First-principles data

Task: estimate the DFT-PBEsol result for cubic Laves phase HfMo2.
Answer: unit cell volume 420.7 Å³ and number of formula units Z 8

Task: estimate the DFT-PBE result for orthorhombic Pb2ZrGeO6 (No. 38).
Answer: volume of the unit cell 285.4 Å³, number of formula units Z 2 and volume per atom 14.27 Å³

Task: estimate the EAM (force field) result for orthorhombic FeCoNi2 (No. 25).
Answer: conventional cell volume 133.8 Å³ and number of atoms in the cell 12

Task: estimate the MACE-MPA-0 (machine-learned potential) result for orthorhombic Sr2Zn2Al (No. 71).
Answer: cell volume V (10 atoms) 269.6 Å³

Q: What does GFN1-xTB (tight binding) give for Ge7Sn3 (Imm2)?
A: The unit-cell volume is 529.7 Å³ and the number of formula units Z is 2.

Task: estimate the AM05 result for tetragonal GaAl4N2As3 (No. 119).
Answer: conventional cell volume (20 atoms) 336.0 Å³ and volume per atom 16.80 Å³

Task: estimate the SevenNet-l3i5 (machine-learned potential) result for orthorhombic TiMnB (No. 69).
Answer: volume of the conventional unit cell (Z = 8) 241.4 Å³

Q: What does DFT-r2SCAN give for hexagonal V3Sb2S6 (No. 193)?
A: The unit-cell volume (Z = 2) is 444.6 Å³ and the volume per atom is 20.21 Å³.

Q: What does DFT-r2SCAN give for tetragonal ordered Mg0.25Hg0.25Zn0.5Te (No. 115)?
A: The volume of the conventional unit cell (8 atoms) is 252.0 Å³.

Q: What does DFT-PBE give for GeSi3C6 (Cm)?
A: The volume of the conventional unit cell (20 atoms) is 197.6 Å³.

Q: What does DFT-r2SCAN give for orthorhombic Sr2La2O5 (No. 63)?
A: The unit cell volume is 621.0 Å³ and the number of atoms in the cell is 36.

Task: estimate the PET-OMat-S (machine-learned potential) result for RuCuAl2 (P4/mmm).
Answer: unit-cell volume 53.68 Å³ and number of atoms in the cell 4